the interface between RhSn2 and AlGaN2(0001) was studied in r2SCAN meta-GGA, where its γ_int equals 1.57 J m-2.
Within rVV10, HfZrTaTe6 (space group Cm, No. 8) is found to have a V/N of 31 A^3/atom.
Within r2SCAN meta-GGA, SrW5Si3 (space group Pmma, No. 51) (NSP calculation) is found to have a calculated E_g of 0.0 eV.
Within r2SCAN meta-GGA, BiHfIrO6 (space group P-31c, No. 163) is found to have an electric field gradient V_zz at O of 8.21 ×10²¹ V/m², an electric field gradient asymmetry η at the oxygen nucleus of 0.36, an absolute value of the nuclear quadrupole coupling constant of oxygen of 5.08 MHz and a frequency of the uppermost O NQR line of 1.49 MHz.
InAlAsSb (space group Pmmn, No. 59) was studied in WC, where its electronic DOS in a window of about ±0.2 eV centered on the Fermi energy equals 0.357 states/eV per atom.
Within r2SCAN meta-GGA, Li2LaPrO2Se2 (space group P4mm, No. 99) is found to have a V/N of 19 A^3/atom.
Within r2SCAN meta-GGA, Hf3In (space group I4/mmm, No. 139) is found to have an electric field gradient V_zz at In of 2.79 ×10²¹ V/m², an electric field gradient asymmetry η at the indium nucleus of 0.00, an absolute value of the nuclear quadrupole coupling constant of indium of 52.1 MHz and a frequency of the uppermost In NQR line of 8.69 MHz.
ZrBi2 (space group Pnnm, No. 58) was studied in r2SCAN+rVV10, where its shear modulus of elasticity equals 44.2 GPa, its Young's modulus equals 111 GPa, its Poisson's ratio (μ) equals 0.26, its mass density equals 10.5 g/cm3, its inverse volume compressibility equals 77.8 GPa and its A^U equals 0.16.
A neutral native O interstitial in Rb4IrO4 (space group I4/m, No. 87) (pure-element reservoirs, 36-atom supercell) was studied in HSE06 hybrid DFT (remark: not the ground state; doubtful: it includes the strain energy of another functional's geometry), where its defect formation energy equals -0.2 eV.
Sc3SeS3 (space group Cm, No. 8) was studied in r2SCAN meta-GGA, where its mass density equals 3.55 g/cm3, its energy relative to competing phases equals 4 meV per atom, its E_coh equals 5.49 eV per atom and its DOS at E_F equals 0.30 per eV per atom.
NaPaBr4 (space group C2/m) was studied in r2SCAN+rVV10, where its calculated E_g equals 0.7 eV.
Ba6AsP2N (space group P2_1/c, No. 14) was studied in r2SCAN+rVV10, where its Ba–N nearest-neighbor distance equals 2.72 Å, its Ba–As nearest-neighbor distance equals 3.16 Å and its Ba–P nearest-neighbor distance equals 3.18 Å.
SrEuTiO4 (space group I4mm, No. 107) was studied in r2SCAN meta-GGA, where its m_n* parallel to the (001) plane equals 1.8 m_0.
Within r2SCAN meta-GGA, TaNi4Ga3 (space group R-3m, No. 166) is found to have an electric field gradient V_zz at Ta of -10.3 ×10²¹ V/m², an electric field gradient asymmetry η at the tantalum nucleus of 0.00, an absolute value of the nuclear quadrupole coupling constant of tantalum of 787 MHz and a frequency of the uppermost Ta NQR line of 169 MHz.
ScInSb2 (space group P3m1) was studied in r2SCAN+rVV10, where its total magnetic moment per atom equals 0.0 Bohr magnetons per atom.
Within r2SCAN+rVV10, K2SnHBr5 (space group Cmc2_1, No. 36) is found to have a mean Bader atomic volume of potassium of 21.1 Å^3, a mean Bader atomic volume of tin of 23.9 Å^3, a mean Bader atomic volume of hydrogen of 5.2 Å^3 and a mean Bader atomic volume of bromine of 39.6 Å^3.
C11H12F2O4 (space group C2, No. 5) was studied in r2SCAN+rVV10, where its number of 2p electrons per fluorine atom in filled states equals 5.3 and its occupied F 2p band center relative to the valence band maximum equals -5.95 eV.
Within r2SCAN meta-GGA, a (101)-oriented Mn6Ga2C surface (space group P4/mmm, No. 123) (Mn2C termination above MnGa) is found to have a vacuum work function of 3.7 eV.
RuAg2O2F4 (space group C2/m) (-1% biaxial strain in the (010) plane) was studied in PET-OMat-S (machine-learned potential) (remark: doubtful: it relaxed to a cell whose proportions differ from the given one's by over 8%), where its strain energy E_s equals 0.111 meV per atom and its half-trace of the in-plane stress tensor (compression negative) equals -0.129 GPa.
La3GdO (space group Pm-3m, No. 221) was studied in r2SCAN+rVV10, where its interband ε_2 at 0.5 eV equals 83, its interband ε_2 at 0.75 eV equals 62, its interband ε_2 at 1 eV equals 46, its interband ε_2 at 1.25 eV equals 37, its interband ε_2 at 1.5 eV equals 29 and its interband ε_2 at 2 eV equals 16.
GdFe3(BO3)4 (space group R32) was studied in HSEsol, where its compression modulus equals 192 GPa.
Experimentally, SiO2 (P3121) has a density of 2.65 g/cm³ (α-quartz (low quartz)) and a = 4.914, c = 5.406 Å (α-quartz, 300 K). Within r2SCAN meta-GGA, α-quartz silicon(IV) oxide (space group P3_121, No. 152) is found to have a mass density of 2.630 g/cm3, an average nearest-neighbor distance of 1.613 Å, a length of lattice vector a of 4.923 Å, a lattice parameter c of 5.421 Å and a shortest Si nearest-neighbor distance of 1.613 Å.
CoAl2O4 (space group Fd-3m) (at 600 K) was studied in r2SCAN+U, where its phonon thermal conductivity equals 13 W/mK, its lattice thermal conductivity κ_pure of isotopically pure material equals 13 W/mK, its polycrystalline lattice thermal conductivity (100 nm grain size) equals 9.4 W/mK, its lattice thermal diffusivity equals 3.3 mm²/s, its ρc_v equals 3.91 MJ/(m³ K) and its anharmonic linewidth/frequency (heat-capacity-weighted, %) equals 1.9.
V6IrAl (space group Amm2, No. 38) was studied in r2SCAN meta-GGA, where its bare intraband plasma frequency ħω_p equals 2.62 eV, its minimum unscreened plasma energy over polarizations equals 2.13 eV, its lowest-energy plasmon equals 20.61 eV, its Q_LSP (−ε′/ε″) at 633 nm equals 0.14, its solar absorptance of an opaque sample equals 36 % and its luminous transmittance of a 10 nm thick film equals 17 %.